Calculated properties

At the SevenNet-l3i5 (machine-learned potential) level, Al3Fe2Ga (Fd-3m) shows a unit cell volume of 1307 Å³ and a number of atoms in the cell of 96.
At the HSE06 level, Cd4S4SeZn (P1) shows a unit cell volume of 249.4 Å³ and a number of atoms in the cell of 10.
At the r2SCAN+U+rVV10 level, F7FeZr (C2/m) shows a unit cell volume (Z = 16) of 1813 Å³.
According to r2SCAN, CoCr3V4 (Pmmm) has a unit cell volume (8 atoms) of 99.52 Å³ and a volume per atom of 12.44 Å³.
At the r2SCAN level, Hf4N8Sc3 (C2/m) shows a unit cell volume of 363.9 Å³ and a number of formula units Z of 2.
According to r2SCAN+rVV10, NH4CN7 (P21) has a unit cell volume of 247.8 Å³ and a number of formula units Z of 2.
At the PET-OMAD-S (machine-learned potential) level, SiSn3 (I-42d) shows a unit cell volume of 384.1 Å³ and a number of formula units Z of 4.
According to r2SCAN, BLiNi3 (Pm-3m) has a unit cell volume of 53.65 Å³ and a number of atoms in the cell of 5.